Calculated properties

We ran r2SCAN+rVV10 on a P4/mbm V<sub>3</sub>B<sub>2</sub>(100)/C2/c Ba<sub>2</sub>ZnO<sub>3</sub>(001) junction (remark: this method failed a lab check: work of separation) and found that its work of separation (WoS) is 2.69 J m-2.

We ran DFT-r2SCAN on CoMnP<sub>2</sub> [Pmn2<sub>1</sub>] and found that its mean net atomic charge of Mn from Bader analysis is 0.69 e, its mean net atomic charge of Co from Bader analysis is 0.21 e and its mean net atomic charge of P from Bader analysis is -0.45 e.

We ran r2SCAN+rVV10 on AgHg2AlSe4 [I-42m] and found that its calculated E<sub>g</sub>^dir is 0.43 eV.

When Rh(001) deposited on Y<sub>2</sub>O<sub>3</sub>(110) (bixbyite structure) is calculated with r2SCAN+rVV10 (remark: this method failed a lab check: a work of adhesion's change between two substrates), the interfacial cleavage energy is 1.89 J m-2, the interfacial work of adhesion (bounded above by 2γ of the metal) is 1.89 J m-2 and the equilibrium contact angle is 113 °.

When Au<sub>2</sub>Hf<sub>2</sub>O<sub>5</sub> [C2/m] is calculated with DFT-r2SCAN, the total magnetic moment per atom is 0.00 Bohr magnetons per atom.

When the (10-10) surface of Ti6O [P-31m] (ending in 2 Ti over Ti2O) is calculated with DFT-r2SCAN, the electron work function is 3.23 eV.

When Fe2VGa [P4/mmm] is calculated with DFT-r2SCAN, the Im ε<sub>inter</sub> at ħω = 3 eV is 21 and the Im ε<sub>inter</sub> at ħω = 5 eV is 9.3.

When 6H-barium ruthenate is calculated with DFT-r2SCAN, the average on-site force constant of Ba is 88 N/m, the average on-site force constant of Ru is 409 N/m and the average on-site force constant of O is 150 N/m.

When Ca<sub>4</sub>IrPd [C2/c] is calculated with DFT-r2SCAN, the EFG tensor eigenvalue V<sub>zz</sub> for Pd is 4.20 ×10²¹ V/m², the quadrupole asymmetry parameter for palladium is 0.74, the abs(C<sub>Q</sub>) for Pd is 67.0 MHz and the highest nuclear quadrupole resonance frequency of palladium is 18.5 MHz.

We ran DFT-r2SCAN on Ba<sub>2</sub>LaO<sub>6</sub>Os [C2/m] and found that its electron effective mass m* parallel to the reciprocal axis a* is 0.63 mₑ, its m<sub>e</sub>*[001] is 1.2 mₑ and its m<sub>e</sub>* along b is 1.2 mₑ.

We ran PBEsol+DMFT on Re substituting for Mn (next to 6 Al and 6 Mn) in gamma2-Mn5Al8 [R3m] (1 in 10) and found that its maximum long-time d-shell magnetic moment in the paramagnetic phase is 2.289 μB and its highest instantaneous on-site magnetic moment of the d electrons is 2.853 μB.

When Li<sub>2</sub>Se<sub>3</sub>Si [Imm2] is calculated with SevenNet-0 (machine-learned potential), the atomic volume is 23.5 Å³/atom.